Calculated properties

Compound; Symmetry; Method; Result
YNi4Ga; Cmmm; HISS; mean density of states in a window of roughly ±0.2 eV centred on EF 0.289 states/eV per atom
GdScS3; Pnma; r2SCAN and PBEsol; "wavenumber of the most intense infrared band 235 cm^-1; intensity of the strongest IR band 745 km/mol; IR intensity summed over all modes 3682 km/mol; highest infrared-active longitudinal optical mode frequency 377 cm^-1"
C16H15FN4O; P-1; r2SCAN+rVV10 shifted to the HSE06 gap; "n(0) 1.84; optical dielectric constant 3.39; n at 589 nm 1.91; double refraction at long wavelengths 0.423; birefringence (λ = 589 nm) 0.504; νd 15"
Sc12AgIn3; P4/mmm; DFT (r2SCAN); "Sc 3d partial density of states at the Fermi level per eV per Sc atom 0.90; Ag 4d partial density of states at the Fermi level per eV per Ag atom 0.079; In 5s partial density of states at the Fermi level per eV per In atom 0.006; In 5p partial density of states at the Fermi level per eV per In atom 0.17"